{"compound": "NiGaSn", "space_group": "F-43m", "method": "LDA", "cell volume [Å³]": 198.4, "number of atoms in the cell": 12}
{"compound": "Pd₄InGe", "space_group": "P-6m2", "method": "PET-MAD-S 1.6 (machine-learned potential)", "cell volume [Å³]": 95.06, "number of atoms in the cell": 6}
{"compound": "silicon monophosphide", "space_group": "R-3m", "method": "BEEF-vdW", "cell volume (hexagonal axes) [Å³]": 260.5, "number of atoms in the cell": 12, "volume per atom [Å³]": 21.71}
{"compound": "HfZrTiGeO₈", "space_group": "I-4", "method": "PBEsol", "cell volume [Å³]": 251.1, "number of formula units Z": 2}
{"compound": "ordered Zn₀.₂₅Cd₀.₇₅Te", "space_group": "P-43m", "method": "LDA", "cell volume (8 atoms) [Å³]": 255.1}
{"compound": "La₂Pd₂S", "space_group": "P-3m1", "method": "r2SCAN", "cell volume (5 atoms) [Å³]": 129.0}
{"compound": "Th₃Ni₃Sb₄", "space_group": "I-43d", "method": "r2SCAN", "cell volume (40 atoms) [Å³]": 890.8}
{"compound": "germanium", "method": "PBE0", "cell volume (8 atoms) [Å³]": 183.0}
{"compound": "BeCo(SeO₃)₂", "space_group": "P2₁", "method": "r²SCAN+U", "cell volume (Z = 2) [Å³]": 237.0}
{"compound": "Lu₂Mn₂O₇", "space_group": "Fd-3m", "method": "r²SCAN+U", "cell volume (Z = 8) [Å³]": 944.2}
{"compound": "Ti₂Mo₃", "space_group": "R-3m", "method": "PBEsol", "cell volume (hexagonal axes, 15 atoms) [Å³]": 230.1, "volume per atom [Å³]": 15.34}
{"compound": "GaAlN2", "space_group": "P3m1", "method": "PBEsol", "cell volume (4 atoms) [Å³]": 43.68}